Computed values

[r2SCAN] intermetallic CaLaPtAu (space group F-43m): lanthanum 5d occupation number per atom = 2.5, occupied La 5d band center relative to the Fermi level = -2.64 eV, lanthanum 4f occupation number per atom = 0.2, occupied La 4f band center relative to the Fermi level = -2.63 eV, platinum 5d occupation number per atom = 9.2, occupied Pt 5d band center relative to the Fermi level = -2.95 eV
[MACE-MPA-0 (machine-learned potential)] LaPt2Al2B (space group P4/mmm): Hill shear modulus = 23.59 GPa, isotropic Young's modulus in the Voigt–Reuss–Hill (VRH) scheme = 66.34 GPa, stiffness matrix element C11 = 223.4 GPa, stiffness matrix element C12 = 76.07 GPa, stiffness matrix element C13 = 78.81 GPa, stiffness matrix element C33 = 159.8 GPa
[r2SCAN+rVV10] rhombohedral PdCoO2(01-12)/orthorhombic KO(110): shortest distance across the interface = 1.94 Å, interface dipole = 2.71 eV
[r2SCAN] intermetallic Sc2Zr2Ag (space group I4/mmm): atomic volume = 22 Å³ per atom
[r2SCAN] Ti2VCo3 (space group P4/mmm): shortest V–Co bond length = 2.54 Å, shortest Ti–Co bond length = 2.56 Å
[r2SCAN] Zr3NiIr2In2Al (space group Amm2): lightness (L*) = 78, color coordinate a* = -1, CIE 1976 b* coordinate = 1, CIELAB chroma C* = 2
[r2SCAN] Ga8SbAs7 (space group F-43m): average Ga Bader charge = 0.71 e, average Sb Bader charge = -0.42 e, average As Bader charge = -0.75 e
[r2SCAN] SrAuInGa2 (space group Imm2): stiffness coefficient c11 = 94.0 GPa, stiffness coefficient c12 = 29.5 GPa, stiffness coefficient c13 = 57.7 GPa, stiffness coefficient c22 = 106 GPa, stiffness coefficient c23 = 50.0 GPa, stiffness coefficient c33 = 109 GPa
[r2SCAN] Ti6CuZn5 (space group Cmmm): Drude plasma energy ħΩ_p = 2.41 eV, √⟨v_F²⟩ = 3.43 ×10⁵ m/s, resistivity–mean free path product (ρλ) = 30.0 ×10⁻¹⁶ Ω m², smallest intraband plasma frequency = 1.50 eV, ωp,max = 2.84 eV, resistivity scaling figure of merit ρλ for the best axis = 21.8 ×10⁻¹⁶ Ω m²
[r2SCAN] BaDy2O4 (space group Pnma), at 300 K: lattice thermal conductivity (kL) = 5.8 W m-1 K-1, κL (isotopically pure) = 5.8 W m-1 K-1, lattice thermal conductivity including grain-boundary scattering (100 nm grains) = 4.0 W m-1 K-1, lattice thermal diffusivity = 2.5 mm²/s, ρc_v = 2.28 MJ/(m³ K), anharmonic phonon linewidth as a percentage of phonon frequency (weighted by heat capacity) = 2.3
[r2SCAN] Y2Ti3Si4 (yttrium titanium silicide) (space group P21/c): spontaneous magnetization = 0.093 T, degree of spin polarisation at the Fermi energy = -6 %
[SevenNet-l3i5 (machine-learned potential)] NpRh2Si2 (neptunium rhodium silicide) (space group I4/mmm): atomic volume = 16 Å³ per atom